compound  symmetry  system  method  lowest Γ-point phonon frequency excluding acoustic modes (imaginary reported as negative) [cm^-1]
Al5P2AsSb2  R3m, rhombohedral  (0001) plane strained biaxially by -1%  PET-OMat-S (machine-learned potential)  37.93